First-principles data

orthorhombic perovskite CaRuO3 / r²SCAN / pressure coefficient of the highest-frequency mode 6.2 cm-1/GPa / Grüneisen parameter of the highest-frequency mode 1.93 / lowest mode Grüneisen constant from 50 cm-1 upwards 0.28 / bulk modulus of elasticity 193 GPa
AgCoS2 in R-3m / r²SCAN / pressure coefficient of the highest-frequency mode 4.0 cm-1/GPa / Grüneisen parameter of the highest-frequency mode 0.96 / lowest mode Grüneisen constant from 50 cm-1 upwards -1.0 / bulk modulus of elasticity 97 GPa